First-principles data

PBEsol run on cubic MnFe (Pm-3m, #221) finished: unit-cell volume (Z = 1) = 21.30 Å³
r2SCAN+D3(BJ)-ATM run on monoclinic BaCaV2O7 (C2, #5) finished: unit-cell volume = 353.7 Å³, number of atoms in the cell = 22, volume per atom = 16.08 Å³
EAM (force field) run on monoclinic Ni2Cu (P2/m, #10) finished: unit cell volume (6 atoms) = 67.14 Å³
PW91 run on Cd2Pb2S3Se (P3m1) finished: volume of the unit cell = 249.5 Å³, number of formula units Z = 1, volume per atom = 31.19 Å³